Computed values

Bi5SbTe9 (Cm, #8), neutral antisite bismuth on the tellurium sublattice (site 3 of 6), 30-atom cell
functional: PBE+D3
remark: doubtful
net μ_spin per cell: 0.000 μB
maximum atom-resolved spin moment: 0.000 μB

vacancy-ordered double perovskite Rb2TeBr6, neutral native bromine interstitial, 36-atom cell
functional: DFT-PBE
net μ_spin per cell: 1 μB
maximum atom-resolved spin moment: 0.346 μB

GaAlNP (R3m, #160), magnesium-on-gallium substitution, 14.3% Mg
functional: DFT-PBEsol
remark: doubtful: the moment doesn't fit the electron count, so bands are partly filled on this k-mesh
net μ_spin per cell: 0.627 μB
maximum atom-resolved spin moment: 0.054 μB

CaH2O2, fluorine-on-oxygen substitution in a sheet, 12.5% F
functional: DFT-PBE
net μ_spin per cell: 1 μB
maximum atom-resolved spin moment: 0.378 μB

ordered Ga0.125Al0.875As (P-4m2, #115), silicon-on-aluminum substitution (site 3 of 3), 1 in 14
functional: DFT-PBEsol
remark: doubtful
net μ_spin per cell: 0.001 μB
maximum atom-resolved spin moment: 0.000 μB

Mg4S3Te (P3m1), Sb substituting for Te, 1 in 4
functional: LAK
remark: doubtful: the moment doesn't fit the electron count, so bands are partly filled on this k-mesh
net μ_spin per cell: 0.778 μB
maximum atom-resolved spin moment: 0.224 μB